[DFT (r2SCAN)] Co8Fe4AlSi3 (No. 221): density = 7.566 g/cm³, mean distance to the nearest neighbour = 2.416 Å, lattice constant a = 5.614 Å, mean distance from the Al site to its 8 nearest neighbours = 2.460 Å
[r²SCAN+rVV10] C24H24N2O2 (No. 2): energy of formation = -0.1 eV/atom
[r²SCAN+rVV10] Sr17Ta10S42 (No. 1): energy above hull = 0.0 meV/atom, cohesive energy = 5.37 eV/atom, density = 4.35 g/cm³, formation energy with spin-orbit coupling = -1.808 eV/atom
[r²SCAN+rVV10] C14H22Cu3O16S2 (No. 2): bulk modulus = 20 GPa
[DFT (r2SCAN)] HfPtGa5 (P4/mmm): mean Bader basin volume (Hf) = 14.8 Å³, mean Bader basin volume (Pt) = 22.3 Å³, mean Bader basin volume (Ga) = 16.6 Å³
[DFT (r2SCAN)] Nb10Si6B (No. 162) (remark: metallic, and in good metals electrons carry most of the heat): bulk over shear modulus = 1.60, longitudinal sound speed = 7.39 km/s, transverse sound speed = 4.32 km/s, mean sound speed = 4.79 km/s, Debye temperature = 573 K, minimum lattice thermal conductivity = 1.4 W/(m K)
[DFT (PBEsol)] Ba2Ni3Ga (No. 25) (remark: without LO-TO splitting): top optical phonon = 231 cm-1
[r²SCAN+U] LuCuO3 (C2/m): density = 8.08 g/cm³, energy above competing phases = 158 meV/atom, states at Fermi level = 0.31 per eV per atom
[DFT (r2SCAN)] MnPd9Sb2 (No. 123): quadrupole coupling size (Sb) = 4.80 MHz, highest NQR line (Sb) = 1.44 MHz
[DFT (r2SCAN)] MnAu2(110) surface (No. 139), top layer MnAu2, then MnAu2: tensile surface stress averaged over directions = 1.7 N/m
[r²SCAN+rVV10] AlAs(110) [F-43m] covered by Sr3V2O8(0001) [R-3m]: work of separation = 0.72 J/m², shortest distance across = 1.80 Å, interface dipole = -2.94 eV
[DFT (r2SCAN)] LaMoO3 (No. 62): largest atomic moment = 1.46 μB, magnetisation = 0.00 T, lead of parallel spins over the best other order = -213 meV per magnetic atom
[r²SCAN+rVV10] SrAuVTe3 (No. 11): mean Bader charge (Sr) = 1.46 e, mean Bader charge (Au) = -0.34 e, mean Bader charge (V) = 1.17 e, mean Bader charge (Te) = -0.76 e
[DFT (r2SCAN)] Gd3PuB24 (No. 123): mean Bader basin volume (Gd) = 16.7 Å³, mean Bader basin volume (Pu) = 19.7 Å³, mean Bader basin volume (B) = 8.6 Å³
[DFT (r2SCAN)] Pd9CuSb2 (No. 123): states at Fermi level with spin-orbit coupling = 0.59 per eV per atom
[PET-MAD-S 1.6 (machine-learned potential)] Sr3Zn2P4 (No. 12): energy of formation = -1.0 eV/atom
[DFT (r2SCAN)] BaMgBiH (No. 156), neutral interstitial Bi, 32-atom cell: largest shift of a host atom = 1.703 Å
[r²SCAN with spin–orbit coupling] Cs3RbAu2Sb2 (No. 6): valence spin splitting = 0.00 meV, valence spin splitting coefficient α = 0.09 eV Å, conduction spin splitting = 0.00 meV, conduction spin splitting coefficient α = 0.11 eV Å
[r²SCAN+rVV10] Sr2MnAs2 (Ibam): mean phonon frequency (Sr) = 109 cm-1, mean phonon frequency (Mn) = 176 cm-1, mean phonon frequency (As) = 138 cm-1
[hybrid DFT (HSE06)] UCo2Ge2 (No. 139): density of states within about 0.2 eV of the Fermi level = 0.442 states/eV per atom, spin polarisation near the Fermi level = -23.42 %, largest spin moment on one atom = 1.781 μB
[r²SCAN+rVV10] Na3Ba2USe6 (No. 12): energy above hull = 24 meV/atom, cohesive energy = 4.23 eV/atom, density = 4.97 g/cm³, formation energy with spin-orbit coupling = -1.733 eV/atom
[BEEF-vdW] InGa2 (No. 139) (remark: doubtful: the k-mesh, or the interpolation on it, may be too coarse): volume = 23 Å³/atom
[DFT (r2SCAN)] NbNiP (No. 62): unscreened plasma energy of free electrons = 2.29 eV, least unscreened plasma energy over polarisations = 2.14 eV, lowest plasmon = 22.70 eV, sunlight absorbed by an opaque piece = 46 %, daylight through a 10 nm film = 23 %, width of hyperbolic range = 0.00 eV
[r²SCAN+rVV10] YSb2 (No. 64): mean Bader basin volume (Y) = 16.8 Å³, mean Bader basin volume (Sb) = 33.0 Å³
[DFT (r2SCAN)] Sc6Ge2P3Se (No. 12): mean Bader charge (Sc) = 1.65 e, mean Bader charge (Ge) = -1.60 e, mean Bader charge (P) = -1.77 e, mean Bader charge (Se) = -1.38 e
[DFT (r2SCAN)] AlNbO4 (No. 13), -1% biaxial strain in the (100) plane: lowest optical phonon at the zone centre (negative if imaginary) = 158.2 cm⁻¹, mean electronic relative permittivity = 4.647, long-wavelength refractive index (mean over directions) = 2.156
[DFT (r2SCAN)] ZrTaCo4 (No. 216): states at Fermi level with spin-orbit coupling = 0.87 per eV per atom, cohesive energy with spin-orbit coupling = 5.39 eV/atom
[r²SCAN+rVV10] a-(La2O3)0.443(Al2O3)0.296(ZrO2)0.261 (remark: a learned potential made the glass): mean Born charge (Al) = 2.72 e, mean Born charge (La) = 4.08 e, mean Born charge (O) = -2.37 e, mean Born charge (Zr) = 4.79 e
[DFT (r2SCAN)] CoIr5 (C2/m): resistivity times mean free path along worst axis = 11.7 ×10⁻¹⁶ Ω m²
[r²SCAN+rVV10] Cs2CrTiS4 (Fddd): electron mass (along a) = 1.3 m_e, electron mass (along c) = 1.8 m_e, electron mass (along b) = 3.1 m_e
[r²SCAN+rVV10] Rb2KInSb2 (No. 72): energy above hull = 0.0 meV/atom, cohesive energy = 2.39 eV/atom, density = 3.94 g/cm³, formation energy with spin-orbit coupling = -0.584 eV/atom
[r²SCAN with spin–orbit coupling] B2 TiBe, p-type conduction (remark: The undoped crystal's own electrons and holes change the coefficient by 10 μV/K or more up to 10²¹ per cm³ at 300 K, up to 10²¹ at 600 K and up to 10²¹ at 900 K, and the second set's often at heavier doping and lower temperature too. Those values hang on the overlap, and on giving electrons and holes the same relaxation time. HSE06 gives these bands no gap): Seebeck coefficient at 600 K (doping 1e+18 per cm³) = 29 μV/K, Seebeck coefficient at 600 K (doping 1e+19 per cm³) = 29 μV/K, Seebeck coefficient at 600 K (doping 1e+20 per cm³) = 30 μV/K, Seebeck coefficient at 600 K (doping 1e+21 per cm³) = 34 μV/K